According to PET-OMat-S (machine-learned potential), CrMoPAs3 (Cm) has a unit cell volume of 186.8 Å³, a number of formula units Z of 2 and a volume per atom of 15.57 Å³.
According to DFT (r2SCAN), Ag₁₆Cd₈O₃₂PtSi₇ (P1, No. 1) has a conventional cell volume (64 atoms) of 867.2 Å³.
According to hybrid DFT (HSE06), Ge₆O₈Si (F4̄3m, No. 216) has a unit cell volume of 971.6 Å³ and a number of formula units Z of 4.
At the r²SCAN+rVV10 level, CsFeS2 (Immm) shows a unit cell volume (16 atoms) of 453.1 Å³ and a volume per atom of 28.32 Å³.
According to DFT (r2SCAN), C₂NbTa (C2/m, No. 12) has a cell volume V of 268.8 Å³ and a number of formula units Z of 6.
According to DFT (PBEsol), CdCo₃N (Pm3̄m, No. 221) has a unit-cell volume of 54.32 Å³, a number of atoms in the cell of 5 and a volume per atom of 10.86 Å³.
According to MACE-MPA-0 (machine-learned potential), tetragonal LaOF (P4/nmm) has a unit cell volume (6 atoms) of 98.61 Å³ and a volume per atom of 16.44 Å³.
According to PET-OMat-S (machine-learned potential), Ag₂Au (P3̄m1, No. 164) has a volume of the conventional unit cell of 53.48 Å³ and a number of formula units Z of 1.
According to DFT (PBEsol), NbO₈Ti₃ (Immm, No. 71) has a unit cell volume of 256.9 Å³ and a number of formula units Z of 2.
According to DFT (r2SCAN), Ga₄MgRh₅ (P4/mmm, No. 123) has a cell volume V (Z = 1) of 137.4 Å³ and a volume per atom of 13.74 Å³.
According to DFT (PBEsol), Au₂Sc (I4/mmm, No. 139) has a cell volume (6 atoms) of 107.0 Å³ and a volume per atom of 17.83 Å³.
According to DFT (PBE), AsTe (Fm3̄m, No. 225) has a unit-cell volume (Z = 4) of 209.0 Å³ and a volume per atom of 26.13 Å³.
At the DFT (PBEsol) level, Co4GeSi3 (R3) shows a cell volume (hexagonal axes, 24 atoms) of 261.4 Å³.
According to DFT (r2SCAN), Ge₆S₅Se (C2/m, No. 12) has a volume of the unit cell (24 atoms) of 485.3 Å³ and a volume per atom of 20.22 Å³.
At the hybrid DFT (HSE06) level, PdCuIn4 (P4/mmm) shows a unit cell volume (6 atoms) of 129.3 Å³.
According to DFT (r2SCAN), CuHf₄Ru (P4/mmm, No. 123) has a unit-cell volume of 111.3 Å³ and a number of formula units Z of 1.